Calculated properties

formula, space group, functional, result
Ni2FeSbO6, R3, r2SCAN+U, 3d-projected electron count per Ni site in the occupied bands 8.2; VBM-referenced center of mass of the occupied Ni 3d partial DOS -2.48 eV; 3d-projected electron count per Fe site in the occupied bands 5.6; VBM-referenced center of mass of the occupied Fe 3d partial DOS -5.96 eV; 5s-projected electron count per Sb site in the occupied bands 0.7; VBM-referenced center of mass of the occupied Sb 5s partial DOS -8.45 eV
CaZn11Al, C2/m, r²SCAN, mean atoms-in-molecules (AIM) charge on Ca 1.34 e; mean atoms-in-molecules (AIM) charge on Zn -0.21 e; mean atoms-in-molecules (AIM) charge on Al 0.93 e
FrNiPS4, I4/mcm, r2SCAN+rVV10, electron effective mass in the ab plane 1.4 m₀; electron effective mass along the c axis 1.2 m₀
VPdCu, P4/nmm, r²SCAN, V 3d projected DOS at the Fermi level (states/eV per V atom) 0.97; Pd 4d projected DOS at the Fermi level (states/eV per Pd atom) 0.28; Cu 3d projected DOS at the Fermi level (states/eV per Cu atom) 0.091